First-principles data

Crystal & Symmetry & Method & Unit-cell volume [Å³] & Number of atoms in the cell & Volume per atom [Å³] \\
\hline
monoclinic InTe5 & Cm & r²SCAN+rVV10 & 375.4 & 12 & 31.28 \\